Simulation summary

tetragonal CrNbO₆Ta in P4₂nm, #102 | r²SCAN+U | E_above_hull: 16 meV per atom | ρ_calc: 6.95 g/cc | E_form (SOC): -2.862 eV/atom
trigonal In₂S₃Y in P3̄m1, #164 | PET-OMat-S (machine-learned potential) | lowest optical phonon frequency at Γ (imaginary shown as negative): -125.8 cm-1